{"formula": "Ce2Fe17H3", "sg": "R-3m", "xc": "r²SCAN with spin–orbit coupling", "spin contribution to the magnetization [T]": 1.75}
{"formula": "FeCo3", "sg": "I4/mmm, No. 139", "xc": "r²SCAN with spin–orbit coupling", "spin contribution to the magnetization [T]": 2.15}
{"formula": "Ni3Pt2", "sg": "P-1, No. 2", "xc": "r²SCAN with spin–orbit coupling", "spin contribution to the magnetization [T]": 0.59}
{"formula": "V2Co4Ni3", "sg": "C2/m", "xc": "r²SCAN with spin–orbit coupling", "spin contribution to the magnetization [T]": 0.62}
{"formula": "TiVRhGa", "sg": "F-43m, No. 216", "xc": "r²SCAN with spin–orbit coupling", "spin contribution to the magnetization [T]": 0.61}
{"formula": "Zr4Fe3Rh", "sg": "Pmmm, No. 47", "xc": "r²SCAN with spin–orbit coupling", "spin contribution to the magnetization [T]": 0.17}
{"formula": "VCoB", "sg": "P-62m", "xc": "r²SCAN with spin–orbit coupling", "spin contribution to the magnetization [T]": 0.66}
{"formula": "Ni9CuSn2", "sg": "P4/mmm", "xc": "r²SCAN with spin–orbit coupling", "spin contribution to the magnetization [T]": 0.24}
{"formula": "CrNi9Si2", "sg": "P4/mmm, No. 123", "xc": "r²SCAN with spin–orbit coupling", "spin contribution to the magnetization [T]": 0.17}
{"formula": "WFe5", "sg": "F-43m, No. 216", "xc": "r²SCAN with spin–orbit coupling", "spin contribution to the magnetization [T]": 1.81}
{"formula": "Nb2VFe", "sg": "P4/mmm, No. 123", "xc": "r²SCAN with spin–orbit coupling", "spin contribution to the magnetization [T]": 0.06}
{"formula": "LiRaVF6", "sg": "C2", "xc": "r²SCAN with spin–orbit coupling", "spin contribution to the magnetization [T]": 0.17}
{"formula": "MoCoNi14", "sg": "Amm2, No. 38", "xc": "r²SCAN with spin–orbit coupling", "spin contribution to the magnetization [T]": 0.65}
{"formula": "NiPd2Cu2", "sg": "C2/m, No. 12", "xc": "r²SCAN with spin–orbit coupling", "spin contribution to the magnetization [T]": 0.18}
{"formula": "VNiRhGa", "sg": "I-4m2, No. 119", "xc": "r²SCAN with spin–orbit coupling", "spin contribution to the magnetization [T]": 0.23}
{"formula": "MnNiRhSn", "sg": "I-4m2", "xc": "r²SCAN with spin–orbit coupling", "spin contribution to the magnetization [T]": 0.95, "experiment": "MnNiRhSn (L2_1 Heusler, Fm-3m): saturation moment per atom 1.01 μB"}
{"formula": "V4AuC2Sb", "sg": "P-6m2", "xc": "r²SCAN with spin–orbit coupling", "spin contribution to the magnetization [T]": 0.05}
{"formula": "Co3Ni12Al", "sg": "P4/mmm, No. 123", "xc": "r²SCAN with spin–orbit coupling", "spin contribution to the magnetization [T]": 0.94}
{"formula": "Mn5Rh", "sg": "Cmmm, No. 65", "xc": "r²SCAN with spin–orbit coupling", "spin contribution to the magnetization [T]": 0.45}
{"formula": "C20H22MnN12O4", "sg": "P-1, No. 2", "xc": "r²SCAN with spin–orbit coupling", "spin contribution to the magnetization [T]": 0.11}
{"formula": "ZnMnF6", "sg": "P-31c", "xc": "r²SCAN with spin–orbit coupling", "spin contribution to the magnetization [T]": 0.38, "experiment": "ZnMnF6 (phase not stated): saturation moment per atom 0.359 μB (4.2 K)"}
{"formula": "Y2Co5Ni5", "sg": "Pmmm, No. 47", "xc": "r²SCAN with spin–orbit coupling", "spin contribution to the magnetization [T]": 0.75}
{"formula": "Y4Mg3Fe2", "sg": "P2/m, No. 10", "xc": "r²SCAN with spin–orbit coupling", "spin contribution to the magnetization [T]": 0.15}
{"formula": "MnCo3As4", "sg": "P2/m, No. 10", "xc": "r²SCAN with spin–orbit coupling", "spin contribution to the magnetization [T]": 0.58}
{"formula": "YFe2Si2", "sg": "I4/mmm, No. 139", "xc": "r²SCAN with spin–orbit coupling", "spin contribution to the magnetization [T]": 0.75}
{"formula": "Mn3Al5", "sg": "I4/mmm, No. 139", "xc": "r²SCAN with spin–orbit coupling", "spin contribution to the magnetization [T]": 0.29}
{"formula": "V3Si2", "sg": "P4/mbm, No. 127", "xc": "r²SCAN with spin–orbit coupling", "spin contribution to the magnetization [T]": 0.14}
{"formula": "NiPd3Zn", "sg": "C2/c, No. 15", "xc": "r²SCAN with spin–orbit coupling", "spin contribution to the magnetization [T]": 0.21}
{"formula": "Fe5Ge2", "sg": "C2/m", "xc": "r²SCAN with spin–orbit coupling", "spin contribution to the magnetization [T]": 1.75}
{"formula": "Co3Ni2", "sg": "R-3m, No. 166", "xc": "r²SCAN with spin–orbit coupling", "spin contribution to the magnetization [T]": 1.52, "experiment": "Ni0.4Co0.6 (alloy, fcc, Fm-3m): saturation magnetisation 1.4 T"}
{"formula": "Fe2TaS3", "sg": "P21/m, No. 11", "xc": "r²SCAN with spin–orbit coupling", "spin contribution to the magnetization [T]": 0.53}
{"formula": "HfMnRu2", "sg": "P4/mmm, No. 123", "xc": "r²SCAN with spin–orbit coupling", "spin contribution to the magnetization [T]": 0.66}